Computed values

Task: estimate the r2SCAN meta-GGA result for InAl2CrS6 in C2/c.
Answer: site-averaged Cr spin moment (incl. induced contributions) 3 Bohr magnetons

Q: What does r2SCAN meta-GGA give for Dy₂Ni₃B₆ in Cmmm (remark: 4f moments left out; the magnetic order is undecided)?
A: The total magnetic moment per atom is 0.05 μB/atom.

Task: estimate the r²SCAN with HSE06 band edges result for Sc3Si5 on Si(111), with segregated Al (remark: this method failed its lab check).
Answer: barrier height ΦBn 0.41 eV and barrier height ΦBp 0.71 eV

Task: estimate the r2SCAN meta-GGA result for TaMoAsP in Imm2 (+1.5% uniaxial strain along [100], other dimensions held).
Answer: electronic density of states near the Fermi level (within about 0.2 eV) 0.362 states/eV per atom, average Fermi velocity 5.007 10⁵ m/s, energy relative to the unstrained structure 3.923 meV per atom and uniaxial stress (tension positive) 5.312 GPa

Q: What does r²SCAN+SOC give for electrons in Y₂RhSbO₇ in Imma?
A: The Seebeck coefficient α for a doping density of 1e+18/cm³ at 300 K is -470 μV/K, the Seebeck coefficient α for a doping density of 1e+19/cm³ at 300 K is -276 μV/K, the Seebeck coefficient α for a doping density of 1e+20/cm³ at 300 K is -117 μV/K and the Seebeck coefficient α for a doping density of 1e+21/cm³ at 300 K is -62 μV/K.

Task: estimate the r²SCAN+rVV10 result for La₅SbSe₄ in I4/mmm.
Answer: reflectance at a wavelength of 450 nm 20 %, reflectance at a wavelength of 550 nm 23 %, reflectance at a wavelength of 633 nm 19 % and reflectance at a wavelength of 650 nm 19 %

Q: What does DD-RSH-CAM give for substitutional Ir on the Zn site in ZnInGaO₄ in R3m (remark: further charges may be stable)?
A: The ZPL (e⁻ capture at q = +3) is 2.54 eV, the reorganization energy for electron capture by the q = +3 defect is 1.24 eV, the average phonon energy for electron capture in charge state +3 is 80 meV, the Huang–Rhys factor (lower bound) for electron capture in the +3 charge state is 15.5, the classical barrier height Eb for radiationless electron capture at defect charge +3 is 0.34 eV and the luminescence band maximum for radiative capture of an electron by the defect with charge +3 is 1.29 eV.

Q: What does r²SCAN shifted to the HSE06 gap give for Zn3BeSe4 in P-43m?
A: The threshold energy for direct absorption of 10 per micrometer is 4.12 eV, the α_dir(589 nm) is 0.00 per μm and the η_max of an ideal 0.5 μm thick solar cell (direct transitions only) is 4.3 %.

Task: estimate the r2SCAN meta-GGA result for VAl₅ in P6₃22.
Answer: mean Bader charge on vanadium atoms 0.26 e and mean Bader charge on aluminum atoms -0.05 e

Q: What does HSEsol give for GdHf₆TaO₁₆ in P1 (remark: the magnetic order is undecided)?
A: The total magnetic moment per atom is 0.29 μB/atom.

Q: What does r2SCAN meta-GGA give for La2Ir2Pt2P3 in I-4m2 (remark: metallic, and in good metals electrons carry most of the heat)?
A: The B/G is 2.17, the longitudinal sound velocity is 4.82 km/s, the sound velocity vT (shear mode) is 2.58 km/s, the mean acoustic wave velocity is 2.88 km/s, the TD is 325 K and the minimum lattice thermal conductivity κ_min is 0.80 W m⁻¹ K⁻¹.

Task: estimate the HISS result for Ti₂Sn₃S₁₀ in P-3m1.
Answer: calculated lowest direct band-gap energy E_dir 1.894 eV

Q: What does r2SCAN meta-GGA give for YTiTaO₆ in P2₁/c?
A: The me* (9° from [100]) is 3.5 m_e and the me* at 9° from the ab-plane normal is 10 m_e.

Task: estimate the MACE-MPA-0+D3(BJ) (machine-learned potential) result for Hf2PtS4Se2 in P3m1.
Answer: GH 25.10 GPa, VRH Young's modulus 61.90 GPa, elastic tensor component C11 135.9 GPa, elastic tensor component C12 34.70 GPa, elastic tensor component C13 14.26 GPa and elastic tensor component C33 33.47 GPa

Q: What does r²SCAN+rVV10 give for Cs₃KAg₂H₆ in P-3m1?
A: The electric field gradient Vzz at H is 0.65 ×10²¹ V/m², the H quadrupolar asymmetry parameter ηQ is 0.16, the modulus of the hydrogen nuclear quadrupole coupling e²Qq/h is 0.045 MHz and the position of the highest-frequency peak in the hydrogen NQR spectrum is 0.036 MHz.

Task: estimate the r²SCAN with HSE06 band edges result for substitutional vanadium on the Mg site in Mg₂NF in I4₁/amd.
Answer: number of unpaired electrons in the +3 charge state 0.00, number of unpaired electrons in the +2 charge state 1 and number of unpaired electrons in the 0 charge state 3

Q: What does r2SCAN meta-GGA give for Ni₄Pt₇ in P-1 (remark: metallic, and in good metals electrons carry most of the heat)?
A: The B/G is 2.68, the longitudinal sound velocity is 4.44 km/s, the sound velocity vT (shear mode) is 2.21 km/s, the mean acoustic wave velocity is 2.48 km/s, the TD is 307 K and the minimum lattice thermal conductivity κ_min is 0.85 W m⁻¹ K⁻¹.

Task: estimate the r2SCAN meta-GGA result for Cu₂Mg(PO₄)₂ in C2.
Answer: nearest-neighbour P–O distance 1.52 Å, nearest-neighbour Cu–O distance 1.86 Å and nearest-neighbour Mg–O distance 2.03 Å

Task: estimate the r2SCAN meta-GGA result for Y₂Mg₂In in R-3m.
Answer: electric field gradient Vzz at Y -3.52 ×10²¹ V/m², Y quadrupolar asymmetry parameter ηQ 0.00, electric field gradient Vzz at Mg 0.76 ×10²¹ V/m², Mg quadrupolar asymmetry parameter ηQ 0.00, modulus of the magnesium nuclear quadrupole coupling e²Qq/h 3.65 MHz and position of the highest-frequency peak in the magnesium NQR spectrum 1.09 MHz

Task: estimate the r2SCAN meta-GGA result for SrMgZnGe₂ in I-4m2.
Answer: nearest-neighbour spacing d(Ge–Ge) 2.56 Å, nearest-neighbour Mg–Ge distance 2.67 Å, nearest-neighbour Zn–Ge distance 2.67 Å and nearest-neighbour Sr–Ge distance 3.38 Å

Q: What does DFT-LDA give for the (001) surface of LaVO4 in I41/a (5.9 Å film) (remark: doubtful: it includes the strain energy of another functional's geometry)?
A: The surface energy γ is 0.80 J m-2.

Q: What does r2SCAN meta-GGA give for Ra₂Ta₅O₉ in P4/mmm?
A: The total magnetic moment per atom is 0.00 μB/atom.

Task: estimate the r²SCAN+rVV10 result for Pm-3m NiAl (110) on a Pnma CaZrO₃ (001) substrate (remark: this method failed a lab check: work of separation).
Answer: work of interfacial separation 1.42 J m-2

Q: What does r²SCAN+U give for GeO₂ in I4/m (no spin)?
A: The formation energy per atom is -1.85 eV per atom.
Experimentally, GeO2 (phase not stated) has a formation enthalpy of -580 kJ/mol (298 K).